r2SCAN predicts that NaAmO$_2$ (No. 141) has an interband ε$_2$ at 0.5 eV of 9.6, an interband ε$_2$ at 0.75 eV of 9.5, an interband ε$_2$ at 1 eV of 2.8, an interband ε$_2$ at 1.25 eV of 3.3, an interband ε$_2$ at 1.5 eV of 1.7 and an interband ε$_2$ at 2 eV of 0.05.
r2SCAN gives Sr$_2$Ir$_2$O$_7$ (No. 227) an interband ε$_2$ at 0.5 eV of 39, an interband ε$_2$ at 0.75 eV of 33, an interband ε$_2$ at 1 eV of 18, an interband ε$_2$ at 1.25 eV of 6.2, an interband ε$_2$ at 1.5 eV of 2.0 and an interband ε$_2$ at 2 eV of 0.78.
r2SCAN gives MgZn2-type ThTc$_2$ an interband ε$_2$ at 0.5 eV of 122, an interband ε$_2$ at 0.75 eV of 87, an interband ε$_2$ at 1 eV of 65, an interband ε$_2$ at 1.25 eV of 49, an interband ε$_2$ at 1.5 eV of 53 and an interband ε$_2$ at 2 eV of 37.
r2SCAN predicts that V$_2$AuC (No. 166) has an interband ε$_2$ at 0.5 eV of 40, an interband ε$_2$ at 0.75 eV of 31, an interband ε$_2$ at 1 eV of 36, an interband ε$_2$ at 1.25 eV of 34, an interband ε$_2$ at 1.5 eV of 27 and an interband ε$_2$ at 2 eV of 31.
r2SCAN predicts that Au$_5$Al$_3$ (No. 123) has an interband ε$_2$ at 3 eV of 13 and an interband ε$_2$ at 5 eV of 4.6.
r2SCAN gives SnAgTeS4 (No. 74) an interband ε$_2$ at 3 eV of 14 and an interband ε$_2$ at 5 eV of 7.9.
r2SCAN+rVV10 predicts that BaCuSb2 (Cmcm) has an interband ε$_2$ at 3 eV of 12 and an interband ε$_2$ at 5 eV of 7.5.
r2SCAN gives ScPt5Ge (P4/mmm) an interband ε$_2$ at 3 eV of 20 and an interband ε$_2$ at 5 eV of 9.9.